DFT results

r2SCAN meta-GGA predicts that TaNb2Ir3 [P4/mmm] has a worst-axis resistivity scaling figure of merit ρ_0 × λ of 8.44 ×10⁻¹⁶ Ω m².
r2SCAN meta-GGA predicts that RhGeRuO6 [P42nm] has a worst-axis resistivity scaling figure of merit ρ_0 × λ of 120 ×10⁻¹⁶ Ω m² and a degree of transport spin polarisation of 100 %.
r2SCAN meta-GGA gives orthorhombic Ba2MgAg [Cmcm] a worst-axis resistivity scaling figure of merit ρ_0 × λ of 23.6 ×10⁻¹⁶ Ω m².
r2SCAN meta-GGA gives tetragonal Sr2Zn4AlSi3 [P-4m2] a worst-axis resistivity scaling figure of merit ρ_0 × λ of 102 ×10⁻¹⁶ Ω m².
r2SCAN meta-GGA predicts that orthorhombic ZrPt2Al4 [Pnma] has a worst-axis resistivity scaling figure of merit ρ_0 × λ of 60.8 ×10⁻¹⁶ Ω m².
r2SCAN meta-GGA predicts that Yb2Cd(BO3)2 [C2/m] has a worst-axis resistivity scaling figure of merit ρ_0 × λ of 154 ×10⁻¹⁶ Ω m².
r2SCAN meta-GGA gives orthorhombic GdSi [Pnma] a worst-axis resistivity scaling figure of merit ρ_0 × λ of 76.3 ×10⁻¹⁶ Ω m².
r2SCAN meta-GGA predicts that hexagonal YbCdPb [P-62m] has a worst-axis resistivity scaling figure of merit ρ_0 × λ of 54.7 ×10⁻¹⁶ Ω m².
r2SCAN meta-GGA predicts that tetragonal Y2Ti2Ge2C [I4/mmm] has a worst-axis resistivity scaling figure of merit ρ_0 × λ of 38.8 ×10⁻¹⁶ Ω m² and a degree of transport spin polarisation of 66 %.
r2SCAN meta-GGA predicts that CoPt2Sn4 [R-3m] has a worst-axis resistivity scaling figure of merit ρ_0 × λ of 52.9 ×10⁻¹⁶ Ω m².
r2SCAN meta-GGA gives tetragonal Mg2Rh5GaSi2 [P4/mbm] a worst-axis resistivity scaling figure of merit ρ_0 × λ of 51.1 ×10⁻¹⁶ Ω m².
r2SCAN meta-GGA predicts that orthorhombic WRhPd [Cmcm] has a worst-axis resistivity scaling figure of merit ρ_0 × λ of 19.6 ×10⁻¹⁶ Ω m².
r2SCAN meta-GGA gives triclinic Ba5In5O12 [P-1] a worst-axis resistivity scaling figure of merit ρ_0 × λ of 242 ×10⁻¹⁶ Ω m².
r2SCAN meta-GGA gives monoclinic La3Zn8Ga3 [C2/m] a worst-axis resistivity scaling figure of merit ρ_0 × λ of 35.4 ×10⁻¹⁶ Ω m².
r2SCAN meta-GGA predicts that rhombohedral W2Cr3Ge [R-3m] has a worst-axis resistivity scaling figure of merit ρ_0 × λ of 14.3 ×10⁻¹⁶ Ω m² and a degree of transport spin polarisation of 2 %.
r2SCAN meta-GGA gives orthorhombic ScZr2TiCo2 [Ibam] a worst-axis resistivity scaling figure of merit ρ_0 × λ of 15.9 ×10⁻¹⁶ Ω m².